Computed values

Q: What does HSE06 + SOC give for hole carriers in MoLa3N5 (space group I4/mcm)?
A: The thermoelectric power at 300 K and a carrier density of 1e+18 cm⁻³ is 653 μV K⁻¹, the thermoelectric power at 300 K and a carrier density of 1e+19 cm⁻³ is 456 μV K⁻¹, the thermoelectric power at 300 K and a carrier density of 1e+20 cm⁻³ is 265 μV K⁻¹ and the thermoelectric power at 300 K and a carrier density of 1e+21 cm⁻³ is 98 μV K⁻¹.

Task: estimate the r²SCAN result for the Sn 3d core level of stannite-type AZTS (reference: white tin, in space group 141).
Answer: electron binding energy with the valence band edge Ev taken as zero 486.15 eV, binding energy shift ΔEB 1.25 eV, initial-state shift 0.35 eV and relaxation contribution to the binding energy shift 0.90 eV